DFT results

Sr8In2Ge (C2/m) by r²SCAN => states at the Fermi level per eV per atom of its element (Sr 4d) 0.33, states at the Fermi level per eV per atom of its element (In 5s) 0.016, states at the Fermi level per eV per atom of its element (In 5p) 0.18, states at the Fermi level per eV per atom of its element (Ge 4s) 0.017, states at the Fermi level per eV per atom of its element (Ge 4p) 0.17
La3NiAl5 (P-62m) by r²SCAN => plasma frequency 2.39 eV, rms Fermi velocity 3.11 ×10⁵ m/s, resistivity times mean free path 28.5 ×10⁻¹⁶ Ω m², lowest plasma frequency 2.29 eV, highest plasma frequency 2.44 eV, resistivity times mean free path along best axis 28.5 ×10⁻¹⁶ Ω m²
CoVTe2 (P2_1/c) by r²SCAN+rVV10 => sizes of spin moments (with spin-orbit coupling, Co) 1.67 μB, sizes of spin moments (with spin-orbit coupling, V) 1.85 μB
CuF3 (R-3c), +2.4% biaxial strain in the (10-10) plane, other dimensions held by PBEsol => lowest optical phonon at the zone centre (negative if imaginary) 69.38 cm⁻¹
BiTeI (P3m1) by r²SCAN + spin-orbit coupling (remark: The undoped crystal's own electrons and holes change the coefficient by 10 μV/K or more up to 10¹⁹ per cm³ at 600 K and up to 10¹⁹ at 900 K, and the second set's often at heavier doping and lower temperature too. Those values, of which some even have their sign reversed, hang on the gap, and on giving electrons and holes the same relaxation time. r2SCAN usually makes a gap too narrow. HSE06 gives these bands a gap of 0.44 eV) => undoped conductivity over relaxation time (a, 300 K) 0.0027 ×10¹⁸ per Ω m s, undoped conductivity over relaxation time (a, 600 K) 0.19 ×10¹⁸ per Ω m s, undoped conductivity over relaxation time (a, 900 K) 1.0 ×10¹⁸ per Ω m s, undoped conductivity over relaxation time (c, 300 K) 0.00070 ×10¹⁸ per Ω m s, undoped conductivity over relaxation time (c, 600 K) 0.045 ×10¹⁸ per Ω m s, undoped conductivity over relaxation time (c, 900 K) 0.22 ×10¹⁸ per Ω m s
Os2AsP3 (Pm) by r²SCAN shifted to the HSE06 gap => refractive index at 589 nm (along b) 4.16, refractive index at 589 nm (at 34° from c) 4.62, refractive index at 589 nm (at 35° from a) 4.70
CsAgCo2Cl6 (C2/c) by r²SCAN+U+rVV10 => energy above hull 60 meV/atom, density 3.49 g/cm³
RbSH (P2_1/m) by r²SCAN+rVV10 and r²SCAN => electron Frohlich coupling 3.05, electron polaron binding 67 meV, electron polaron mass 0.75 m_e, hole Frohlich coupling 5.66, mean longitudinal polar phonon 21 meV
AlOF (Pnma) by HSE06 => theoretical least direct gap 7.32 eV
AlNb2B6 (P6/mmm) by BEEF-vdW => density of states within about 0.2 eV of the Fermi level 0.255 states/eV per atom
Sr2Cr3As2O2 (I4/mmm) by r²SCAN => elastic constant (C11) 176 GPa, elastic constant (C12) 70.0 GPa, elastic constant (C13) 44.5 GPa, elastic constant (C33) 78.3 GPa, elastic constant (C44) 64.3 GPa, elastic constant (C66) 72.7 GPa
ZrRuI6 (P31m), T = 600 K by r²SCAN+rVV10 => lattice thermal conductivity (a) 0.25 W/(m K), lattice thermal conductivity (b) 0.25 W/(m K), lattice thermal conductivity (c) 1.4 W/(m K)
NbInSb (Fddd) by r²SCAN => electrons per atom (filled shells, Sb 5s) 1.6, band centre from the Fermi level (filled shells, Sb 5s) -9.34 eV, electrons per atom (filled shells, Sb 5p) 3.2, band centre from the Fermi level (filled shells, Sb 5p) -2.99 eV
Rb2TlScBr6 (R-3) by r²SCAN+rVV10 => theoretical least direct gap 3.23 eV, theoretical band gap with spin-orbit coupling 3.11 eV
bixbyite In2O3 (Ia-3), Mo on In's site, site 24d at 0.28 0 0.25, in the growth that favours it most by r²SCAN with HSE06 band edges (remark: further charges may be stable) => formation energy with Fermi level in mid gap -2.72 eV
C3H5N5O6 (P-1) by r²SCAN+rVV10 => electrons per atom (filled shells, N 2p) 2.9, band centre from the valence band top (filled shells, N 2p) -5.92 eV